Simulation summary

crystal, space group, theory, largest local moment [Bohr magnetons], spontaneous magnetization [T], FM stabilisation energy against the most favourable competing order [meV per magnetic atom]
Li2Ni3RuO8, R-3, r2SCAN+U, 1.52, 0.33, -1